Computed values

Task: estimate the PBE result for the (110) surface of ZrSi2 (Cmcm) (10.7 Å film).
Answer: calculated band gap Eg 0.00 eV
Experimentally, bulk ZrSi2 (Cmcm) has a band gap of 0 eV (metallic, no gap).

Q: What does r²SCAN linear response give for CuWO3F2 (Cc) (transition: Néel)?
A: The Weiss constant θ from linear-response Jij is -20 K, the energy width of the spin-wave dispersion from a linear-response (LR) calculation is 12 meV and the magnon velocity vm calculated by the linear-response method is 12.4 km/s.

Task: estimate the r2SCAN result for TaW2CN2 (P-6m2).
Answer: electron-phonon resistivity at 300 K 17.4 μΩ·cm

Q: What does PBEsol give for a neutral V_{Sn} center in Mg2SnSiN4 (I-4) (32-atom simulation cell)?
A: The average nearest-neighbor outward relaxation at the defect site is 0.251 Å and the largest atomic shift in the host crystal is 0.251 Å.

Q: What does r²SCAN+rVV10 give for Cs2NaInI6 (Fm-3m)?
A: The total magnetic moment per atom is 0.00 μ_B/atom.

Task: estimate the PBEsol result for calcium nickel nitride (CaNiN) (P4/mmm) (wavelength: 633, thickness: 10).
Answer: C* 8, solar absorptance αs (flat surface) 52 %, visible light transmittance of a 10 nm thick film 48 % and width of the energy window where the principal components of Re ε differ in sign 1.45 eV

Q: What does r2SCAN give for DyTi2O5 (Pbam) (no spin)?
A: The average volume per atom is 11.5 Å^3/atom.

Q: What does r²SCAN+rVV10 give for Pb2WO5 (P4mm)?
A: The formation enthalpy is -1.82 eV/atom.